Simulation summary

[PBE0] α-quartz silica (No. 154), C–F defect pair (C_{Si}–F_{i}) (remark: some electrons of C_Si–F_i(-3) may be the host's own; C_Si–F_i(-3) may not be converged; C_Si–F_i can rearrange into a lower defect; some electrons of C_Si(-2) may be the host's own; the host may rearrange around C_Si(-2); F_i can rearrange into a lower defect): binding energy (positive if they attract) (C_Si(-2) + F_i(-1) → C_Si–F_i(-3)) = -0.70 eV
[HSE06] ScSiTe3 (No. 162), I-on-Te substitution (I_{Te}): transition level above valence band (+1/0) = 1.19 eV, transition level below conduction band (+1/0) = 0.05 eV
[a dielectric-dependent hybrid with spin–orbit coupling] KxNa1−xTaO3 (x = 0.5)/PbHfxTi1−xO3 (x = 0.5) (substrate: PbHf0.5Ti0.5O3(001)): hole barrier from the first layer into the second = -0.912 eV, calculated first layer's gap = 3.789 eV, calculated second layer's gap = 3.279 eV
[r2SCAN] ordered CuIn0.5Al1.5 (No. 115): colour CIELAB (L*) = 74, colour CIELAB (a*) = -4, colour CIELAB (b*) = -21, colour CIELAB (C*) = 22
[r2SCAN] Sc3Ni6Zn2 (No. 229): states at the Fermi level = 0.47 per eV per atom
[HSE06 with spin–orbit coupling] Mg4CdS5 (I-4m2), electrons: Seebeck coefficient at 900 K (doping 1e+18 per cm³) = -469 μV/K, Seebeck coefficient at 900 K (doping 1e+19 per cm³) = -274 μV/K, Seebeck coefficient at 900 K (doping 1e+20 per cm³) = -104 μV/K
[r2SCAN+rVV10] monolayer Sb2Te3 on Cu(100): unrelaxed work of separation = 1.244 J/m², spacing = 2.293 Å, work function of the contact = 4.655 eV, change of vacuum level on adding the sheet = -0.351 eV
[r2SCAN] RbGd2CuSeS3 (No. 63): electron effective mass = 0.87 electron masses
[r2SCAN+D3(BJ)-ATM+SOC] Sn2TiSe4Te2 (No. 12): density of states within about 0.2 eV of the Fermi level = 0.315 states/eV per atom
[r2SCAN] In2MoO6 (No. 136): electronic permittivity = 5.76, ionic permittivity = 33.4, refractive index = 2.40, birefringence = 0.126, reflectance below the gap = 0.170, electronic polarisability = 16.2 Å³ per formula unit
[r2SCAN with HSE06 band edges] CoPSe (Pbca), Se vacancy, in the growth that favours it most: formation energy with Fermi level at valence band top (charge +2) = 1.82 eV, formation energy with Fermi level at valence band top (charge +1) = 2.32 eV, formation energy with Fermi level at valence band top (charge 0) = 2.96 eV, formation energy with Fermi level at valence band top (charge -3) = 7.54 eV
[r2SCAN] V5Mn4Ir (No. 123): mean Bader basin volume (V) = 11.1 Å³, mean Bader basin volume (Mn) = 14.7 Å³, mean Bader basin volume (Ir) = 20.0 Å³
[r2SCAN] Ca3Rh6Sn5 (Pmmn): formation energy = -0.64 eV per atom
[r2SCAN+rVV10] C12H11Cl2N5O2 (No. 2): electron density of states mass = 13 m_e, effective density of conduction states at 300 K = 1.1e+21 per cm³, distance to the next conduction band = 0.00 eV, hole mass = 8.2 m_e, hole density of states mass = 6.9 m_e, effective density of valence states at 300 K = 4.6e+20 per cm³
[DD-RSH-CAM] magnesium oxide (MgO), Hf-on-Mg substitution (Hf_{Mg}): emission width at 300 K (hole capture at charge +1) = 0.83 eV
[r2SCAN+rVV10] CsRbTiTe3 (No. 12): energy above hull = 18 meV/atom, cohesive energy = 3.45 eV/atom, density = 4.18 g/cm³, formation energy with spin-orbit coupling = -1.102 eV/atom